Compound; Symmetry; Method; Result
CsSrCrCl6; P312; r²SCAN+U+rVV10; "field gradient Vzz (Cl) 11.7 ×10²¹ V/m²; field gradient's asymmetry (Cl) 0.29; quadrupole coupling size (Cl) 23.1 MHz; highest NQR line (Cl) 11.7 MHz"
La6Bi2SbTe3; C2/m; r²SCAN+rVV10; "field gradient Vzz (Bi) 3.47 ×10²¹ V/m²; field gradient's asymmetry (Bi) 0.09; quadrupole coupling size (Bi) 35.4 MHz; highest NQR line (Bi) 5.89 MHz; field gradient Vzz (Sb) 1.58 ×10²¹ V/m²; field gradient's asymmetry (Sb) 0.29"
rhombohedral NaPbI₃; R3c; r²SCAN+rVV10; "field gradient Vzz (I) 24.0 ×10²¹ V/m²; field gradient's asymmetry (I) 0.48; quadrupole coupling size (I) 399 MHz; highest NQR line (I) 115 MHz"
monoclinic Sc₂Au₆In; C2/m; r2SCAN; "field gradient Vzz (Sc) -1.51 ×10²¹ V/m²; field gradient's asymmetry (Sc) 0.39; quadrupole coupling size (Sc) 8.03 MHz; highest NQR line (Sc) 1.69 MHz; field gradient Vzz (In) 2.25 ×10²¹ V/m²"
orthorhombic ScZr₂NiCu₂Ga₃; Amm2; r2SCAN; "field gradient Vzz (Sc) -2.94 ×10²¹ V/m²; field gradient's asymmetry (Sc) 0.05; quadrupole coupling size (Sc) 15.6 MHz; highest NQR line (Sc) 3.35 MHz; field gradient Vzz (Zr) -5.84 ×10²¹ V/m²; field gradient's asymmetry (Zr) 0.37"
monoclinic ScAgAu₄; C2/m; r2SCAN; "field gradient Vzz (Sc) -1.36 ×10²¹ V/m²; field gradient's asymmetry (Sc) 0.66; quadrupole coupling size (Sc) 7.22 MHz; highest NQR line (Sc) 1.48 MHz; field gradient Vzz (Ag) 0.65 ×10²¹ V/m²"
trigonal Ba₃InRu₂O₉; P-3m1; r2SCAN; "field gradient Vzz (In) -0.77 ×10²¹ V/m²; field gradient's asymmetry (In) 0.00; quadrupole coupling size (In) 14.3 MHz; highest NQR line (In) 2.39 MHz"
Sc6CoAl2; P-62m; r2SCAN; "field gradient Vzz (Co) 9.11 ×10²¹ V/m²; field gradient's asymmetry (Co) 0.00; quadrupole coupling size (Co) 92.5 MHz; highest NQR line (Co) 19.8 MHz; field gradient Vzz (Al) 3.40 ×10²¹ V/m²; field gradient's asymmetry (Al) 0.00"
tetragonal Cs₂Cu₂TiSe₄; P4₂/mcm; r²SCAN+rVV10; "field gradient Vzz (Cs) -6.44 ×10²¹ V/m²; field gradient's asymmetry (Cs) 0.39; quadrupole coupling size (Cs) 0.534 MHz; highest NQR line (Cs) 0.113 MHz; field gradient Vzz (Cu) 1.59 ×10²¹ V/m²; field gradient's asymmetry (Cu) 0.31"
trigonal RbNaHfBr₆; P-31c; r²SCAN+rVV10; "field gradient Vzz (Rb) -0.59 ×10²¹ V/m²; field gradient's asymmetry (Rb) 0.00; quadrupole coupling size (Rb) 1.90 MHz; highest NQR line (Rb) 0.948 MHz; field gradient Vzz (Na) 0.17 ×10²¹ V/m²; field gradient's asymmetry (Na) 0.00"
orthorhombic V₃O₅F; Amm2; r²SCAN+U; "field gradient Vzz (F) -8.09 ×10²¹ V/m²; field gradient's asymmetry (F) 0.36"
orthorhombic SrIn₂Sn₆; Cmmm; r2SCAN; "field gradient Vzz (Sr) 6.88 ×10²¹ V/m²; field gradient's asymmetry (Sr) 0.24; quadrupole coupling size (Sr) 50.7 MHz; highest NQR line (Sr) 8.42 MHz; field gradient Vzz (In) -1.97 ×10²¹ V/m²; field gradient's asymmetry (In) 0.32"
orthorhombic ScTeI; Pmmn; r²SCAN+rVV10; "field gradient Vzz (Sc) 1.34 ×10²¹ V/m²; field gradient's asymmetry (Sc) 0.43; quadrupole coupling size (Sc) 7.11 MHz; highest NQR line (Sc) 1.49 MHz; field gradient Vzz (Te) 5.21 ×10²¹ V/m²; field gradient's asymmetry (Te) 0.54"
cubic CuSeS; P2₁3; r2SCAN; "field gradient Vzz (S) 16.4 ×10²¹ V/m²; field gradient's asymmetry (S) 0.00; quadrupole coupling size (S) 27.5 MHz; highest NQR line (S) 13.8 MHz"
monoclinic Rb₂Se₂O₇; C2/c; r2SCAN; "field gradient Vzz (Rb) 2.75 ×10²¹ V/m²; field gradient's asymmetry (Rb) 0.79; quadrupole coupling size (Rb) 8.86 MHz; highest NQR line (Rb) 4.87 MHz; field gradient Vzz (Se) 15.2 ×10²¹ V/m²; field gradient's asymmetry (Se) 0.10"
hexagonal Mg₃NiRh₂Zn₃; P-62m; r2SCAN; "field gradient Vzz (Mg) 1.12 ×10²¹ V/m²; field gradient's asymmetry (Mg) 0.91; quadrupole coupling size (Mg) 5.39 MHz; highest NQR line (Mg) 1.45 MHz; field gradient Vzz (Ni) 0.51 ×10²¹ V/m²; field gradient's asymmetry (Ni) 0.00"
monoclinic HfZrTiNi₃PdAs₄; Pm; r2SCAN; "field gradient Vzz (Hf) -8.76 ×10²¹ V/m²; field gradient's asymmetry (Hf) 0.26; quadrupole coupling size (Hf) 714 MHz; highest NQR line (Hf) 152 MHz; field gradient Vzz (Zr) 5.64 ×10²¹ V/m²; field gradient's asymmetry (Zr) 0.79"
orthorhombic RbK₂NaBr₄; Cmcm; r²SCAN+rVV10; "field gradient Vzz (Rb) -1.70 ×10²¹ V/m²; field gradient's asymmetry (Rb) 0.14; quadrupole coupling size (Rb) 5.50 MHz; highest NQR line (Rb) 2.76 MHz; field gradient Vzz (K) 0.78 ×10²¹ V/m²; field gradient's asymmetry (K) 0.23"
MoSCl; F-43m; r2SCAN; "field gradient Vzz (Mo) 1.88 ×10²¹ V/m²; field gradient's asymmetry (Mo) 0.00; quadrupole coupling size (Mo) 1.00 MHz; highest NQR line (Mo) 0.301 MHz; field gradient Vzz (S) -4.09 ×10²¹ V/m²; field gradient's asymmetry (S) 0.00"
Nb7Ru; I4/mmm; r2SCAN; "field gradient Vzz (Ru) 1.87 ×10²¹ V/m²; field gradient's asymmetry (Ru) 0.00; quadrupole coupling size (Ru) 20.8 MHz; highest NQR line (Ru) 6.23 MHz"
monoclinic CsLiSO₄; -; r2SCAN; "field gradient Vzz (Cs) 1.27 ×10²¹ V/m²; field gradient's asymmetry (Cs) 0.81; quadrupole coupling size (Cs) 0.105 MHz; highest NQR line (Cs) 0.021 MHz; field gradient Vzz (Li) 0.041 ×10²¹ V/m²; field gradient's asymmetry (Li) 0.80"
tetragonal Sn₂BiTe; I4₁/amd; r²SCAN+rVV10; "field gradient Vzz (Sn) 11.2 ×10²¹ V/m²; field gradient's asymmetry (Sn) 0.97; field gradient Vzz (Bi) -17.3 ×10²¹ V/m²; field gradient's asymmetry (Bi) 0.00; quadrupole coupling size (Bi) 177 MHz; highest NQR line (Bi) 29.5 MHz"
tetragonal Cs₂KTaTe₄; I-42m; r²SCAN+rVV10; "field gradient Vzz (Cs) -9.98 ×10²¹ V/m²; field gradient's asymmetry (Cs) 0.49; quadrupole coupling size (Cs) 0.828 MHz; highest NQR line (Cs) 0.173 MHz; field gradient Vzz (K) -2.34 ×10²¹ V/m²; field gradient's asymmetry (K) 0.00"
orthorhombic LaAu₂In₄; Pnma; r2SCAN; "field gradient Vzz (La) 6.67 ×10²¹ V/m²; field gradient's asymmetry (La) 0.61; quadrupole coupling size (La) 33.2 MHz; highest NQR line (La) 6.85 MHz"
orthorhombic K₃GdP₂; Ibam; r²SCAN+rVV10; "field gradient Vzz (Gd) -13.6 ×10²¹ V/m²; field gradient's asymmetry (Gd) 0.15; quadrupole coupling size (Gd) 417 MHz; highest NQR line (Gd) 209 MHz; field gradient Vzz (P) 2.64 ×10²¹ V/m²; field gradient's asymmetry (P) 0.19"
YFe2CmO6; Pmc21; r²SCAN+U; "field gradient Vzz (Y) -7.10 ×10²¹ V/m²; field gradient's asymmetry (Y) 0.46; field gradient Vzz (Fe) 1.22 ×10²¹ V/m²; field gradient's asymmetry (Fe) 0.87"
triclinic C₁₂H₂₆Br₂N₂O₂; P-1; r²SCAN+rVV10; "field gradient Vzz (O) -16.8 ×10²¹ V/m²; field gradient's asymmetry (O) 0.87; quadrupole coupling size (O) 10.4 MHz; highest NQR line (O) 2.82 MHz; field gradient Vzz (N) 2.18 ×10²¹ V/m²; field gradient's asymmetry (N) 0.89"
cubic Rb₂AsF₆; Fm-3m; r2SCAN; "field gradient Vzz (Rb) 0.01 ×10²¹ V/m²; field gradient's asymmetry (Rb) 0.00; quadrupole coupling size (Rb) 0.032 MHz; highest NQR line (Rb) 0.016 MHz; field gradient Vzz (As) 0.011 ×10²¹ V/m²; field gradient's asymmetry (As) 0.00"
orthorhombic Ti₆Fe₅Cu; Immm; r2SCAN; "field gradient Vzz (Cu) 0.12 ×10²¹ V/m²; field gradient's asymmetry (Cu) 0.32; quadrupole coupling size (Cu) 0.642 MHz; highest NQR line (Cu) 0.326 MHz"
monoclinic Y(IO₃)₃; P2₁/c; r2SCAN; "field gradient Vzz (Y) -5.17 ×10²¹ V/m²; field gradient's asymmetry (Y) 0.99"
rhombohedral Ce₂SnAt₂; R-3m; r²SCAN+rVV10; "field gradient Vzz (Sn) -0.25 ×10²¹ V/m²; field gradient's asymmetry (Sn) 0.71; field gradient Vzz (At) 0.34 ×10²¹ V/m²; field gradient's asymmetry (At) 0.01"
orthorhombic Sr₃Pd₂Au; Cmmm; r2SCAN; "field gradient Vzz (Pd) 0.71 ×10²¹ V/m²; field gradient's asymmetry (Pd) 0.37; quadrupole coupling size (Pd) 11.3 MHz; highest NQR line (Pd) 3.31 MHz"